Calculated properties

Formula, Space group, Theory, Remark, Result
AuRhF4, Cmmm, SevenNet-l3i5+D3(BJ) (machine-learned potential), doubtful: it relaxed to a cell whose proportions differ from the given one's by over 8%, unit cell volume (12 atoms) 195.3 Å³; volume per atom 16.28 Å³
titanium(II) oxide, P63/mmc, GFN1-xTB (tight binding), -, unit cell volume 39.99 Å³; number of formula units Z 2